NiAl(110) on a HfN(001) substrate
functional: r2SCAN+rVV10
work of separation: 2.76 J/m²
work of adhesion (at most twice the metal's surface energy): 2.76 J/m²
contact angle: 67.5 degrees
spacing: 2.37 Å

SrTl(100) covered by Hf₂Si(001)
functional: r2SCAN+rVV10
work of separation: 2.61 J/m²
shortest distance across: 2.97 Å
contact potential: 0.531 eV

Mg₃P₂O₈(011) covered by Al₆Ge₅(101̄1)
functional: r2SCAN+rVV10
work of separation: 0.71 J/m²
shortest distance across: 1.84 Å
interface dipole: -0.21 eV

HfS₂(0001) covered by CuCl(111)A
functional: r2SCAN+rVV10
work of separation: 0.58 J/m²
shortest distance across: 2.19 Å

R-3m PdCoO2(01-12) on Fm-3m Ir2P(110)
functional: r2SCAN+rVV10
work of separation: 2.14 J/m²
shortest distance across: 2.06 Å
contact potential: 0.105 eV

F-43m InP(110) on P63/mmc BaAgP(10-10)
functional: r2SCAN+rVV10
work of separation: 0.634 J/m²
shortest distance across: 2.37 Å
interface dipole: 0.790 eV

MoO₃(100) covered by ScGe(010)
functional: r2SCAN+rVV10
remark: this method failed a lab check: work of separation
work of separation: 2.50 J/m²

orthorhombic BaTiO₃(010) covered by ZrMo₂(100)
functional: r2SCAN+rVV10
remark: this method failed a lab check: work of separation
work of separation: 2.19 J/m²